When Ag₂In₂SnS₆ (space group C2/m) is calculated with r2SCAN meta-GGA, the average QTAIM atomic volume of Ag is 19.8 Å3, the average QTAIM atomic volume of In is 15.2 Å3, the average QTAIM atomic volume of Sn is 14.5 Å3 and the average QTAIM atomic volume of S is 25.9 Å3.

We ran r2SCAN meta-GGA on Ba₅ZnIn₂ (space group Pbam) and found that its average QTAIM atomic volume of Ba is 35.4 Å3, its average QTAIM atomic volume of Zn is 44.8 Å3 and its average QTAIM atomic volume of In is 55.9 Å3.